Computed values

Task: estimate the r2SCAN meta-GGA result for K₃La(AsO₄)₂ (space group P2₁).
Answer: distance between the nearest arsenic and oxygen atoms 1.67 angstrom, distance between the nearest lanthanum and oxygen atoms 2.38 angstrom and distance between the nearest potassium and oxygen atoms 2.63 angstrom

Q: What does r2SCAN meta-GGA give for Al₃N₂As (space group I4̄m2)?
A: The unit-cell parameter a is 3.433 angstrom, the unit-cell parameter c is 13.91 angstrom, the ρ_calc is 3.725 g/cc, the average nearest-neighbor distance is 2.020 angstrom, the shortest As–neighbor distance in the first coordination shell is 2.337 angstrom and the maximum first-shell As–neighbour separation r_max is 2.337 angstrom.

Task: estimate the r2SCAN meta-GGA result for Y₅Rh₂Bi (space group I4/mcm).
Answer: total m_s (with SOC) 0.51 μB per formula unit

Task: estimate the r²SCAN+rVV10 result for C₁₁H₁₄ClN₃O₃S (space group P1̄).
Answer: modulus of the chlorine nuclear quadrupole coupling e²Qq/h 5.90 MHz and max. NQR freq. (Cl) 3.22 MHz

Q: What does r2SCAN meta-GGA give for Mg₃CdO₄ (space group Pmmm) (at 300 kelvin)?
A: The lattice thermal conductivity along the a axis is 11 W/m-K, the κ_lat (b axis) is 7.7 W/m-K and the lattice thermal conductivity along the c axis is 6.1 W/m-K.

Q: What does HSE06 + SOC give for p-type conduction in Cu₂InAlSe₄ (space group I4̄2m)?
A: The Seebeck coefficient S at T = 600 K and doping concentration 1e+18 cm⁻³ is 639 μV K⁻¹, the Seebeck coefficient S at T = 600 K and doping concentration 1e+19 cm⁻³ is 442 μV K⁻¹, the Seebeck coefficient S at T = 600 K and doping concentration 1e+20 cm⁻³ is 255 μV K⁻¹ and the Seebeck coefficient S at T = 600 K and doping concentration 1e+21 cm⁻³ is 114 μV K⁻¹.

Q: What does r²SCAN+rVV10 give for AgCuIn₂Te₂Se₂(110) surface (space group C2) (outermost layer Te, subsurface In and, on the other side, outermost layer Ag, subsurface Se)?
A: The avg. surface energy γ_s is 0.46 J m⁻² and the average tensile surface stress (τ_11 + τ_22)/2 is 0.0 N/m.

Task: estimate the r2SCAN meta-GGA result for LaPd₄In₆ (space group I4̄2m).
Answer: imaginary part of the interband dielectric function at 3 eV 12 and imaginary part of the interband dielectric function at 5 eV 5.3

Task: estimate the HSE06 hybrid DFT result for Au2In3Sn (space group P-4m2).
Answer: formation energy per atom -0.23 eV per atom

Q: What does r²SCAN+rVV10 with HSE06 band edges give for Br on S's site in CsCuS4 (space group P212121) (site 4a at 0.18 0.9 0.1)?
A: The number of unpaired electrons (q = +1) is 0.00, the number of unpaired electrons (q = 0) is 1 and the number of unpaired electrons (q = -1) is 0.00.

Q: What does r2SCAN meta-GGA give for Ra₃SrSn₂O₆ (space group P3̄m1)?
A: The energy above the convex hull is 0.0 meV/atom, the cohesive energy is 4.89 eV per atom, the ρ_calc is 7.21 g/cc and the ΔH_f (incl. SOC) is -2.409 eV per atom.

Task: estimate the r²SCAN+D3(BJ)-ATM result for La₆N₂O₂SeS₃ (space group Cm).
Answer: electron effective mass m* 1.02 mₑ